DFT results

TlPHS3 (#12)
functional: r2SCAN
electrons per atom (filled shells, Tl 6s): 2.0
band centre from the valence band top (filled shells, Tl 6s): -3.76 eV
electrons per atom (filled shells, Tl 6p): 0.8
electrons per atom (filled shells, P 3p): 2.9
electrons per atom (filled shells, H 1s): 0.6
band centre from the valence band top (filled shells, H 1s): -5.88 eV

Rb2SrPa2O7 (#139)
functional: r2SCAN
electrons per atom (filled shells, O 2p): 4.8
band centre from the valence band top (filled shells, O 2p): -1.89 eV

CsAuI2 (#12)
functional: r2SCAN+rVV10
electrons per atom (filled shells, Cs 5p): 6.0
band centre from the valence band top (filled shells, Cs 5p): -7.83 eV
electrons per atom (filled shells, Au 5d): 9.7
band centre from the valence band top (filled shells, Au 5d): -2.20 eV
electrons per atom (filled shells, I 5p): 5.5
band centre from the valence band top (filled shells, I 5p): -1.58 eV

Sr2Pd3Sn4Bi (P-4m2)
functional: r2SCAN
electrons per atom (filled shells, Pd 4d): 9.4
band centre from the Fermi level (filled shells, Pd 4d): -3.17 eV
electrons per atom (filled shells, Sn 5s): 1.5
band centre from the Fermi level (filled shells, Sn 5s): -7.44 eV
electrons per atom (filled shells, Sn 5p): 2.9
band centre from the Fermi level (filled shells, Sn 5p): -2.84 eV

Zr2CoSn2 (C2/m)
functional: r2SCAN
electrons per atom (filled shells, Zr 4d): 3.1
band centre from the Fermi level (filled shells, Zr 4d): -1.95 eV
electrons per atom (filled shells, Co 3d): 7.9
band centre from the Fermi level (filled shells, Co 3d): -2.04 eV
electrons per atom (filled shells, Sn 5s): 1.3
band centre from the Fermi level (filled shells, Sn 5s): -8.09 eV

Ba3Au4Sn4 (#71)
functional: r2SCAN
electrons per atom (filled shells, Ba 5p): 6.0
band centre from the Fermi level (filled shells, Ba 5p): -13.73 eV
electrons per atom (filled shells, Au 5d): 9.7
band centre from the Fermi level (filled shells, Au 5d): -4.66 eV
electrons per atom (filled shells, Sn 5s): 1.7
band centre from the Fermi level (filled shells, Sn 5s): -7.08 eV

CuAu12Zn7 (#148)
functional: r2SCAN
electrons per atom (filled shells, Cu 3d): 9.8
band centre from the Fermi level (filled shells, Cu 3d): -2.49 eV
electrons per atom (filled shells, Au 5d): 9.8
band centre from the Fermi level (filled shells, Au 5d): -4.88 eV
electrons per atom (filled shells, Zn 3d): 10
band centre from the Fermi level (filled shells, Zn 3d): -7.74 eV

Co4Si (#2)
functional: r2SCAN
electrons per atom (filled shells, Co 3d): 7.8
band centre from the Fermi level (filled shells, Co 3d): -2.72 eV
electrons per atom (filled shells, Si 3p): 3.2
band centre from the Fermi level (filled shells, Si 3p): -5.10 eV